Crystal, Symmetry, Theory, Result
orthorhombic Rb2AgTaS4, Fddd, r2SCAN+rVV10 and r2SCAN, hole Frohlich coupling 4.11; hole polaron binding 73 meV; hole polaron mass 4.8 m_e; mean longitudinal polar phonon 17 meV
monoclinic SrAu2(SO4)4, C2/c, r²SCAN, hole Frohlich coupling 6.56; mean longitudinal polar phonon 49 meV
Sn3W(PO4)6, R3, r²SCAN, hole Frohlich coupling 10.2; mean longitudinal polar phonon 77 meV
columbite magnesium metaniobate, -, r²SCAN, hole Frohlich coupling 4.72; hole polaron binding 404 meV; mean longitudinal polar phonon 80 meV
Sr2Ti3O8, C2/m, r²SCAN, hole Frohlich coupling 6.13; mean longitudinal polar phonon 67 meV
Mg3ZnTe4, P-43m, r2SCAN+rVV10 and r2SCAN, hole Frohlich coupling 1.06; hole polaron binding 34 meV; hole polaron mass 1.1 m_e; mean longitudinal polar phonon 32 meV
tetragonal MgBeSn2As4, I-4, r2SCAN+rVV10 and r2SCAN, hole Frohlich coupling 0.193; hole polaron binding 6.1 meV; hole polaron mass 0.34 m_e; mean longitudinal polar phonon 32 meV